| Formula | Symmetry | Case | Theory | ε(+1/-1) − Ev [eV] | Ec − ε(+1/-1) [eV] |
|---|---|---|---|---|---|
| Te2O5 | P21, No. 4 | F_O center, 2a site at (0.12, 0.35, 0.49) | DD-RSH-CAM | 3.42 | 0.85 |